DFT results

[DFT-r2SCAN] SrCuScTe2Se (space group Cmcm, orthorhombic): net moment = 0.00 μB per formula unit
[DFT-r2SCAN] Be8SiC5 (space group P-4m2, tetragonal): total magnetic moment = 0.00 μB per formula unit
[PBEsol+SOC] UNiP2 (space group P4/nmm) (remark: doubtful; another spin order may be lower): magnetic moment = 0.76 μB per formula unit
[PBE+D3(BJ)] WVS2Se2 (space group P3m1) (remark: another spin order may be lower): magnetic moment per formula unit = 0.78 μB
[DFT-PBEsol] GdMnCo4 (space group F-43m, cubic) (remark: not the ground state): net moment = 16.34 μB/formula unit
[r2SCAN+rVV10] Ag12Ti5SnS18 (space group C2221): total magnetic moment per formula unit = 0.00 μB
[DFT-r2SCAN] Ba8Pd3Pt2 (space group C2/m, monoclinic): total magnetic moment = 0.00 μB per formula unit
[HSEsol] InSbTe3 (space group R3m, rhombohedral): total magnetic moment = 0.00 μB per formula unit